## Rh₂YB₂C (No. 139), at p = 20 GPa
optB88-vdW results
calculated energy gap: 0.00 eV